Calculations on Be1 Cd2 Se3 (space group Cc) with r²SCAN yield a cell volume of 581.6 Å³ and a number of atoms in the cell of 24.
With PET-MAD-S 1.6 (machine-learned potential), we obtain for Ga1 N6 Sc5 (space group C2/m) a cell volume (Z = 2) of 264.7 Å³.